Simulation summary

[PBEsol+SOC] B20 MnSi in P2_13, #198: total spin moment = 1.0 μB/formula unit